Simulation summary

monoclinic Zn₆Te₅Se (C2/m, #12) | PBEsol | conventional cell volume (24 atoms): 527.1 Å³ | volume per atom: 21.96 Å³
alpha-silver gallium oxide (R3̄m, #166) | LDA | unit-cell volume (hexagonal axes, Z = 3): 139.4 Å³
monoclinic C₁₆H₁₈O₄ (P2₁/c, #14) | r2SCAN+rVV10 | cell volume V (Z = 2): 655.1 Å³ | volume per atom: 8.620 Å³
hexagonal PbAgLa (P6₃mc, #186) | HSE06 | cell volume (6 atoms): 165.5 Å³
tetragonal TiZrBa₂O₆ (P4/mmm, #123) | SevenNet-0 (machine-learned potential) | cell volume V: 143.3 Å³ | number of formula units Z: 1
tetragonal TiZrHf₂Ba₄S₁₂ (I4mm, #107) | LDA | unit-cell volume: 922.9 Å³ | number of formula units Z: 2
tetragonal Sn₄CdSe₅ (I4/mmm, #139) | r²SCAN | unit cell volume (20 atoms): 534.4 Å³
Zr3C2 (P63/mmc) | PET-MAD-S 1.6 (machine-learned potential) | unit-cell volume: 160.4 Å³ | number of formula units Z: 2
Co5Al2In (Cmmm) | PET-OMat-S (machine-learned potential) | volume of the conventional unit cell: 199.8 Å³ | number of formula units Z: 2
rhombohedral AlBiO₃ (R3m, #160) | PBE | unit cell volume (hexagonal axes): 173.5 Å³ | number of formula units Z: 3
hexagonal Mo₃NbSe₈ (P6̄m2, #187) | rev-vdW-DF2 | conventional cell volume (Z = 1): 249.9 Å³
rhombohedral WSeTe (R3m, #160) | r2SCAN+D3(BJ) | unit cell volume (hexagonal axes): 205.9 Å³ | number of formula units Z: 3